First-principles data

## Ru7IrO16 in Immm
r2SCAN meta-GGA results
specific heat capacity at 300 K: 0.380 J g⁻¹ K⁻¹
electronic part of the specific heat: 7 J/(mol K)

## NdAg2In in Fm-3m
r2SCAN meta-GGA results
specific heat capacity at 300 K: 0.216 J g⁻¹ K⁻¹
electronic part of the specific heat: 0.8 J/(mol K)

## tetragonal BaNb4O6 in P4/mmm
r2SCAN meta-GGA results
specific heat capacity at 300 K: 0.373 J g⁻¹ K⁻¹
electronic part of the specific heat: 2 J/(mol K)